Calculated properties

PBEsol gives tetragonal MnCdO$_{3}$ (space group I4/mcm, No. 140) a unit-cell volume of 202.7 Å³ and a number of atoms in the cell of 20.
r²SCAN gives monoclinic Ga$_{3}$Co$_{6}$Fe (space group P2$_{1}$/m, No. 11) a volume of the conventional unit cell (20 atoms) of 231.6 Å³ and a volume per atom of 11.58 Å³.
LDA gives orthorhombic NbTi$_{3}$Si$_{2}$Ge$_{2}$ (space group Pmmm, No. 47) a volume of the conventional unit cell (Z = 1) of 118.6 Å³.
PET-MAD-S 1.6 (machine-learned potential) gives rhombohedral NbNa$_{2}$NO$_{6}$ (space group R32, No. 155) a unit cell volume (hexagonal axes, Z = 3) of 425.3 Å³.
r²SCAN gives orthorhombic PtPd$_{3}$Ti$_{2}$Zr$_{2}$Si$_{4}$ (space group Fmm2, No. 42) a volume of the unit cell of 851.3 Å³, a number of formula units Z of 4 and a volume per atom of 17.74 Å³.
r²SCAN predicts that rhombohedral Hf$_{2}$Lu$_{3}$N$_{4}$ (space group R$\bar{3}$m, No. 166) has a unit cell volume (hexagonal axes) of 376.4 Å³ and a number of atoms in the cell of 27.
MEAM (force field) predicts that rhombohedral CuPd (space group R$\bar{3}$m, No. 166) has a cell volume V (hexagonal axes, Z = 3) of 77.80 Å³ and a volume per atom of 12.97 Å³.
r²SCAN gives orthorhombic Zn$_{3}$MgAs$_{3}$ (space group Imm2, No. 44) a unit cell volume of 295.7 Å³ and a number of atoms in the cell of 14.
PBEsol gives monoclinic ScGdO$_{3}$ (space group P2$_{1}$/m, No. 11) a unit cell volume of 137.1 Å³ and a number of formula units Z of 2.
MACE-MPA-0 (machine-learned potential) predicts that GaInO$_{3}$ II has a unit cell volume (Z = 2) of 120.1 Å³ and a volume per atom of 12.01 Å³.
HSE06 predicts that AgCuAl (space group Ama2) has a unit cell volume of 176.5 Å³ and a number of atoms in the cell of 12.
PET-OMat-S (machine-learned potential) predicts that orthorhombic Sn$_{2}$CuAu (space group Imm2, No. 44) has a conventional cell volume of 347.2 Å³ and a number of atoms in the cell of 16.
LAK predicts that tetragonal Rh$_{2}$RuTi (space group P4/mmm, No. 123) has a unit cell volume (4 atoms) of 58.44 Å³ and a volume per atom of 14.61 Å³.
PET-MAD-S 1.6 (machine-learned potential) gives trigonal AlIn$_{2}$Sc$_{3}$N$_{6}$ (space group P3m1, No. 156) a unit cell volume of 169.3 Å³ and a number of formula units Z of 1.
GAM gives cubic ZnCu$_{6}$O$_{8}$ (space group Fm$\bar{3}$m, No. 225) a cell volume of 797.7 Å³ and a number of atoms in the cell of 60.
r²SCAN gives orthorhombic AuNb$_{4}$Ta$_{3}$ (space group Pmmm, No. 47) a cell volume V (8 atoms) of 143.0 Å³.